{"compound": "HgLi2GeTe2S2", "space_group": "C2, monoclinic", "method": "r2SCAN", "volume of the conventional unit cell [Å³]": 419.2, "number of atoms in the cell": 16, "volume per atom [Å³]": 26.20}
{"compound": "CuTiZr2", "space_group": "P4/mmm, tetragonal", "method": "PBEsol", "unit cell volume [Å³]": 72.45, "number of formula units Z": 1}
{"compound": "BaZrO3", "space_group": "I4/mcm", "method": "PBEsol", "unit-cell volume [Å³]": 292.8, "number of atoms in the cell": 20, "volume per atom [Å³]": 14.64}
{"compound": "Si3As4O12", "space_group": "R3", "method": "PBE", "unit cell volume (hexagonal axes) [Å³]": 1480, "number of formula units Z": 3}
{"compound": "Ga2Fe2Te5", "space_group": "P-3m1, trigonal", "method": "rVV10", "remark": "not the ground state", "cell volume [Å³]": 248.9, "number of atoms in the cell": 9, "volume per atom [Å³]": 27.66}
{"compound": "BiInNb6", "space_group": "Pm-3, cubic", "method": "r2SCAN", "conventional cell volume (8 atoms) [Å³]": 151.8}
{"compound": "Pt2CsSe3", "space_group": "R-3m, rhombohedral", "method": "r2SCAN", "unit-cell volume (hexagonal axes) [Å³]": 1040, "number of formula units Z": 6, "volume per atom [Å³]": 28.89}
{"compound": "BiNiTe", "space_group": "P3m1, trigonal", "method": "PBEsol", "unit-cell volume [Å³]": 68.93, "number of formula units Z": 1}
{"compound": "IrSe2", "space_group": "C2/m, monoclinic", "method": "r2SCAN", "unit cell volume (18 atoms) [Å³]": 351.4}
{"compound": "In2RhMg6", "space_group": "P-62m, hexagonal", "method": "vdW-DF-cx", "volume of the unit cell [Å³]": 189.0, "number of formula units Z": 1}
{"compound": "Al3GaP4", "space_group": "P-43m", "method": "PBE", "cell volume V (8 atoms) [Å³]": 166.7}
{"compound": "SnAl2Te", "space_group": "I-42d, tetragonal", "method": "PET-OMAD-S (machine-learned potential)", "cell volume [Å³]": 478.3, "number of atoms in the cell": 16}
{"compound": "ThNa2Rb2O4", "space_group": "C2/m, monoclinic", "method": "PBEsol", "volume of the unit cell (18 atoms) [Å³]": 347.9, "volume per atom [Å³]": 19.33}
{"compound": "AgLiB2S4", "space_group": "F222, orthorhombic", "method": "r2SCAN", "volume of the unit cell (32 atoms) [Å³]": 732.2, "volume per atom [Å³]": 22.88}
{"compound": "AlCu2Ca2", "space_group": "C2/c, monoclinic", "method": "r2SCAN", "unit cell volume (Z = 4) [Å³]": 421.2}
{"compound": "cubic double perovskite WZnBa2O6", "method": "vdW-DF3-opt2", "unit-cell volume (40 atoms) [Å³]": 540.6}
{"compound": "Cu3NaO2", "space_group": "Ibam, orthorhombic", "method": "HSE06", "volume of the unit cell [Å³]": 313.7, "number of formula units Z": 4, "volume per atom [Å³]": 13.07}
{"compound": "BiBSe3O9", "space_group": "P2_1/c, monoclinic", "method": "r2SCAN", "cell volume [Å³]": 758.8, "number of atoms in the cell": 56}
{"compound": "face-centered cubic Rh", "method": "PBE", "cell volume (4 atoms) [Å³]": 56.17}
{"compound": "Al2Cu4Y", "space_group": "I4/mmm, tetragonal", "method": "PBEsol", "cell volume V (14 atoms) [Å³]": 203.1, "volume per atom [Å³]": 14.51}
{"compound": "Rh5In4Li2NaF30", "space_group": "P-3, trigonal", "method": "r2SCAN", "unit cell volume [Å³]": 526.7, "number of atoms in the cell": 42, "volume per atom [Å³]": 12.54}
{"compound": "KSrHgSb", "space_group": "F-43m", "method": "WC", "volume of the unit cell [Å³]": 509.1, "number of atoms in the cell": 16}
{"compound": "Ag4Gd3Li", "space_group": "Im-3m, cubic", "method": "LAK", "unit-cell volume [Å³]": 401.9, "number of atoms in the cell": 16}
{"compound": "AuCu5Pt4Ba2", "space_group": "Cmmm, orthorhombic", "method": "r2SCAN", "unit cell volume (24 atoms) [Å³]": 441.0}